First-principles data

thallium niobium oxide (TlNbO₄) [P2/c] was studied in DFT (r2SCAN), where its energy above hull equals 0.0 meV/atom, its cohesive energy equals 5.35 eV/atom, its density equals 7.80 g/cm³ and its formation energy with spin-orbit coupling equals -2.022 eV/atom.